DFT results

W₂Ti₃C₄N(011̄2) (space group No. 166); RPBE; RPBE adsorption energy of N: -1.17 eV